Simulation summary

When a silicon antisite on the zinc site (Si_Zn) in stannite ZnCu₂SiTe₄ is calculated with HSE06, the E_ZPL (electron capture, initial charge +1) is 0.69 eV, the lattice relaxation energy for electron capture by the +1 charge state is 0.31 eV, the luminescence peak if a centre of charge +1 captures an electron radiatively is 0.38 eV and the PL FWHM (300 K, electron capture, initial charge +1) is 0.31 eV.
We ran r2SCAN with HSE06 band edges on a zinc monovacancy (V_Zn) in SnZn₂SiP₄ [I4̄] (Wyckoff 2c, x = 0, y = 0.5, z = 0.25) (remark: further charges may be stable) and found that its E_ZPL (electron capture, initial charge +2) is 1.41 eV, its lattice relaxation energy for electron capture by the +2 charge state is 0.20 eV, its average phonon energy for electron capture in charge state +2 is 28 meV, its lower-bound estimate of the Huang–Rhys parameter S for electron trapping in charge state +2 is 7.1, its classical CC-diagram barrier to nonradiative electron trapping by a defect of charge +2 is 1.86 eV and its luminescence peak if a centre of charge +2 captures an electron radiatively is 1.22 eV.